DFT results

monoclinic UCu$_2$Ba$_2$S$_5$ (C2/m, monoclinic) was studied in r²SCAN, where its calculated minimum direct band gap equals 0.66 eV.

Within HSE06, triclinic C$_{36}$H$_{28}$N$_2$NiO$_2$ (P$\bar{1}$, triclinic) is found to have a calculated minimum direct band gap of 2.68 eV and a calculated E$_{gap}$ with SO coupling of 2.66 eV.

cubic LaNa$_3$O$_3$ (Pm$\bar{3}$m, cubic) was studied in r²SCANh, where its calculated minimum direct band gap equals 2.08 eV, its calculated E$_{gap}$ with SO coupling equals 1.95 eV, its crystallographic density D$_x$ equals 3.71 g/cm³ and its decomposition energy (negative if stable) equals 27 meV atom⁻¹.

Within HSE06, rhombohedral HfSc$_2$MnS$_6$ (R3, rhombohedral) is found to have a calculated minimum direct band gap of 2.57 eV and a calculated E$_{gap}$ with SO coupling of 2.42 eV.

orthorhombic C$_2$H$_{10}$Cl$_4$N$_2$Zn (P2$_1$2$_1$2$_1$, orthorhombic) was studied in r²SCAN+rVV10, where its calculated minimum direct band gap equals 5.61 eV.

cubic ReErSr$_2$O$_6$ (Fm$\bar{3}$m, cubic) was studied in HSE06 (remark: 4f levels left out), where its calculated minimum direct band gap equals 1.31 eV.

rhombohedral Mg$_2$BN$_2$F (R$\bar{3}$m, rhombohedral) was studied in HSE06, where its calculated minimum direct band gap equals 4.28 eV.

tetragonal GaFeNiO$_4$ (P4$_1$22, tetragonal) was studied in HSE06, where its calculated minimum direct band gap equals 3.14 eV.

Within r²SCAN+U+rVV10, monoclinic PdCu$_3$Br$_8$ (C2/m, monoclinic) is found to have a calculated minimum direct band gap of 0.48 eV.

Within HSE06, NaGaBr2 (P4/mmm) is found to have a calculated minimum direct band gap of 1.83 eV and a calculated E$_{gap}$ with SO coupling of 1.82 eV.

trigonal CeBaI$_6$ (P$\bar{3}$1c, trigonal) was studied in HSE06, where its calculated minimum direct band gap equals 1.84 eV and its calculated E$_{gap}$ with SO coupling equals 1.53 eV.

Within HSE06, rhombohedral VTl$_2$RbBr$_6$ (R$\bar{3}$, rhombohedral) is found to have a calculated minimum direct band gap of 2.59 eV and a calculated E$_{gap}$ with SO coupling of 2.48 eV.